Simulation summary

Within r²SCAN+SOC, ZnCo2Se4 (Fd-3m) (remark: The undoped crystal's own electrons and holes change the coefficient by 10 μV/K or more up to 10¹⁸ per cm³ at 300 K, up to 10²⁰ at 600 K and up to 10²⁰ at 900 K, and the second set's often at heavier doping and lower temperature too. Those values, of which some even have their sign reversed, hang on the gap, and on giving electrons and holes the same relaxation time. r2SCAN usually makes a gap too narrow. HSE06 gives these bands a gap of 0.91 eV) is found to have an intrinsic carrier concentration ni at room temperature of 1.4e+17 cm^-3, an intrinsic carrier concentration ni at T = 600 K of 1.1e+19 cm^-3 and an intrinsic carrier concentration ni at T = 900 K of 6e+19 cm^-3. Within r²SCAN+SOC, gamma-MoC (P-6m2) (remark: The undoped crystal's own electrons and holes change the coefficient by 10 μV/K or more up to 10²¹ per cm³ at 300 K, up to 10²¹ at 600 K and up to 10²¹ at 900 K, and the second set's often at heavier doping and lower temperature too. Those values hang on the overlap, and on giving electrons and holes the same relaxation time. r2SCAN can close a real gap. HSE06 gives these bands no gap) is found to have an intrinsic carrier concentration ni at room temperature of 3.8e+21 cm^-3, an intrinsic carrier concentration ni at T = 600 K of 3.8e+21 cm^-3 and an intrinsic carrier concentration ni at T = 900 K of 3.9e+21 cm^-3. hexagonal ZnYGe (#194) was studied in HSE06+SOC, where its intrinsic carrier concentration ni at room temperature equals 1.1e+21 cm^-3, its intrinsic carrier concentration ni at T = 600 K equals 1.2e+21 cm^-3 and its intrinsic carrier concentration ni at T = 900 K equals 1.2e+21 cm^-3. monoclinic Ca₃Si₂P₄ (#14) was studied in r²SCAN+SOC (remark: The undoped crystal's own electrons and holes change the coefficient by 10 μV/K or more up to 10¹⁸ per cm³ at 900 K, and the second set's often at heavier doping and lower temperature too. Those values hang on the gap, and on giving electrons and holes the same relaxation time. r2SCAN usually makes a gap too narrow. HSE06 gives these bands a gap of 1.52 eV), where its intrinsic carrier concentration ni at T = 600 K equals 1.3e+15 cm^-3 and its intrinsic carrier concentration ni at T = 900 K equals 1e+17 cm^-3. AgCuZnSnTe4 (I-4) was studied in HSE06+SOC, where its intrinsic carrier concentration ni at room temperature equals 3.5e+16 cm^-3, its intrinsic carrier concentration ni at T = 600 K equals 1.6e+18 cm^-3 and its intrinsic carrier concentration ni at T = 900 K equals 8e+18 cm^-3. Within HSE06+SOC, monoclinic Au₂BaGeSe₂S₂ (#5) is found to have an intrinsic carrier concentration ni at T = 900 K of 8.8e+15 cm^-3. Within r²SCAN+SOC, Ag2HgSiTeSe3 (Cm) (remark: The undoped crystal's own electrons and holes change the coefficient by 10 μV/K or more up to 10¹⁹ per cm³ at 600 K and up to 10²⁰ at 900 K, and the second set's often at heavier doping and lower temperature too. Those values, of which some even have their sign reversed, hang on the gap, and on giving electrons and holes the same relaxation time. r2SCAN usually makes a gap too narrow. HSE06 gives these bands a gap of 0.81 eV) is found to have an intrinsic carrier concentration ni at room temperature of 1.5e+16 cm^-3, an intrinsic carrier concentration ni at T = 600 K of 1.1e+18 cm^-3 and an intrinsic carrier concentration ni at T = 900 K of 6.1e+18 cm^-3. Within HSE06+SOC, tetragonal ZnCaSbF (#129) is found to have an intrinsic carrier concentration ni at T = 600 K of 2.4e+16 cm^-3 and an intrinsic carrier concentration ni at T = 900 K of 5.7e+17 cm^-3.